- melt-quenched amorphous Ta–O (28.6 at.% Ta and 71.4 at.% O), phosphorus-on-tantalum substitution (P$_{\mathrm{Ta}}$), ⟨…⟩ over sites: DFT-r2SCAN (remark: the same calculation in HSE06 failed its lab check; a learned potential made the glass) (+/0) CTL above the VBM 0.34 eV, (0/-) CTL above the VBM 3.88 eV, (-/2-) CTL above the VBM 2.93 eV, (0/2-) CTL above the VBM 3.40 eV
- silver vanadium telluride Ag$_{3}$VTe$_{4}$ [P-43m]: r2SCAN+rVV10 electron effective mass m$_{n}$* (density of states) 9.2 m_e, N$_{C}$ (300 K) 7e+20 cm⁻³, energy difference between the first and second conduction bands 0.00 eV, m$_{h}$* 0.56 m_e, hole density-of-states effective mass 1.4 m_e, VB effective density of states at 300 K 4.3e+19 cm⁻³
- lithium calcium americium oxide Li$_{6}$CaAmO$_{6}$ [P-31c]: DFT-r2SCAN magnetization M 0.36 Bohr magnetons per atom
- AlSbO$_{4}$ [P3$_{1}$21], constrained to the AlAsO$_{4}$ lattice: DFT-r2SCAN (remark: without LO-TO splitting) top zone-centre optical mode 944 1/cm
- CsCl-type ZrIr: PBE0 lattice parameter a 3.289 angstrom [expt.: a = 3.318 Å (B2)]
- Mg4CuGa [I422], +1.6% biaxial strain in the (110) plane: DFT-r2SCAN (remark: doubtful) elastic strain energy 3.102 meV atom⁻¹
- intermetallic Ca$_{3}$Pd$_{4}$Sn$_{7}$ [C2/m]: DFT-r2SCAN density of states at the Fermi level with spin-orbit coupling 0.41 per eV per atom
- tantalum nitride Ta$_{4}$N$_{5}$ [I4/m]: DFT-r2SCAN magnetization M 0.00 Bohr magnetons per atom
- tantalum iridium antimonide Ta$_{4}$Ir$_{5}$Sb$_{5}$ [I-4]: DFT-r2SCAN (remark: signs depend on the cell's orientation) electro-optic coefficient r$_{41}$ 0.39 pm/V, electro-optic coefficient r$_{63}$ 0.36 pm/V, electro-optic coefficient r$_{51}$ -0.28 pm/V, electro-optic coefficient r$_{13}$ -0.23 pm/V
- Na$_{2}$Se(111) covered by AlN(11-20): r2SCAN+rVV10 with HSE06 band edges hole barrier from AlN into Na$_{2}$Se -0.93 eV, electron barrier from Na$_{2}$Se into AlN 1.77 eV
- Y$_{4}$Te$_{3}$Se$_{4}$ [C2/m], negative charge carriers (e⁻): r2SCAN + spin-orbit coupling peak thermoelectric power factor per relaxation time at 300 K 30 ×10¹⁰ W/(m K² s), peak thermoelectric power factor per relaxation time at 600 K 48 ×10¹⁰ W/(m K² s), peak thermoelectric power factor per relaxation time at 900 K 55 ×10¹⁰ W/(m K² s)
- monoclinic LaVO$_{4}$, magnesium-on-lanthanum substitution (Mg$_{\mathrm{La}}$): r2SCAN with HSE06 band edges number of unpaired electrons in the +3 charge state 0.00, number of unpaired electrons in the +2 charge state 1, number of unpaired electrons in the +1 charge state 0.00, number of unpaired electrons in the -1 charge state 0.00
- magnesium rhodium fluoride Mg$_{3}$Rh$_{2}$F$_{12}$ [P-42$_{1}$m], (001) surface: DFT-r2SCAN bond length of adsorbed CO 1.122 angstrom
- CuAu8Ga2 [C2/m]: DFT-r2SCAN ΔE$_{f}$ -0.05 eV per atom
- Pb3Zr2TiO9 [Cm]: DFT-r2SCAN (remark: signs depend on the cell's orientation) piezo constant e31 -2.26 C/m², piezo constant e32 -0.05 C/m², piezo constant e33 5.30 C/m², piezo constant e35 1.01 C/m²
- C$_{15}$H$_{13}$Cl$_{3}$N$_{3}$NdO [P-1]: r2SCAN+rVV10 electron effective mass m* 6.70 m_e